Calculated properties

Within DFT (r2SCAN), Nb3 Se2 [I4/mmm, tetragonal] is found to have a ρa(300 K) of 19 μΩ·cm and a resistivity parallel to c at 300 K of 400 μΩ·cm. Mg2 Pt1 [I4/mcm, tetragonal] was studied in DFT (r2SCAN), where its ρa(300 K) equals 9.1 μΩ·cm and its resistivity parallel to c at 300 K equals 16 μΩ·cm. Within DFT (r2SCAN), Si1 Te2 Y3 [Immm, orthorhombic] is found to have a ρa(300 K) of 24 μΩ·cm, an electrical resistivity along the b axis at 300 K of 22 μΩ·cm and a resistivity parallel to c at 300 K of 30 μΩ·cm. Within DFT (r2SCAN), Ge3 La1 Ru1 [I4mm, tetragonal] is found to have a ρa(300 K) of 34 μΩ·cm and a resistivity parallel to c at 300 K of 20 μΩ·cm. Mo1 Ru7 [P-6m2, hexagonal] was studied in DFT (r2SCAN), where its ρa(300 K) equals 14 μΩ·cm and its resistivity parallel to c at 300 K equals 11 μΩ·cm. Within DFT (r2SCAN), Au4Al3 [I4/mmm] is found to have a ρa(300 K) of 16 μΩ·cm and a resistivity parallel to c at 300 K of 23 μΩ·cm. Zr3TiN4 [R-3m] was studied in DFT (r2SCAN), where its ρa(300 K) equals 22 μΩ·cm and its resistivity parallel to c at 300 K equals 21 μΩ·cm. Within DFT (r2SCAN), D022 NbPd3 [I4/mmm] is found to have a ρa(300 K) of 11 μΩ·cm and a resistivity parallel to c at 300 K of 20 μΩ·cm. Ru3 Ta1 [P-6m2, hexagonal] was studied in PBEsol + spin-orbit coupling, where its ρa(300 K) equals 16 μΩ·cm and its resistivity parallel to c at 300 K equals 44 μΩ·cm. In5 Ir1 La1 [P4/mmm, tetragonal] was studied in DFT (r2SCAN), where its ρa(300 K) equals 13 μΩ·cm and its resistivity parallel to c at 300 K equals 20 μΩ·cm. NdAg2Si2 [I4/mmm] was studied in DFT (r2SCAN), where its ρa(300 K) equals 12 μΩ·cm and its resistivity parallel to c at 300 K equals 14 μΩ·cm. P4 Sb1 Y5 [R-3m, rhombohedral] was studied in PBEsol + spin-orbit coupling, where its ρa(300 K) equals 24 μΩ·cm and its resistivity parallel to c at 300 K equals 140 μΩ·cm. Within DFT (r2SCAN), Ge5 Te6 [R-3m, rhombohedral] is found to have a ρa(300 K) of 88 μΩ·cm and a resistivity parallel to c at 300 K of 180 μΩ·cm. Ni2 Sc1 Si2 [I4/mmm, tetragonal] was studied in DFT (r2SCAN), where its ρa(300 K) equals 21 μΩ·cm and its resistivity parallel to c at 300 K equals 11 μΩ·cm. Within DFT (PBEsol), As2 Co2 La1 [I4/mmm, tetragonal] is found to have a ρa(300 K) of 43 μΩ·cm and a resistivity parallel to c at 300 K of 18 μΩ·cm. Ag3 In1 La3 Mg2 [Amm2, orthorhombic] was studied in DFT (r2SCAN), where its ρa(300 K) equals 53 μΩ·cm, its electrical resistivity along the b axis at 300 K equals 130 μΩ·cm and its resistivity parallel to c at 300 K equals 130 μΩ·cm. In2 Sr1 [P63/mmc, hexagonal] was studied in DFT (r2SCAN), where its ρa(300 K) equals 35 μΩ·cm and its resistivity parallel to c at 300 K equals 79 μΩ·cm. In2 Ni3 Sn1 [P6/mmm, hexagonal] was studied in DFT (r2SCAN), where its ρa(300 K) equals 19 μΩ·cm and its resistivity parallel to c at 300 K equals 4.6 μΩ·cm.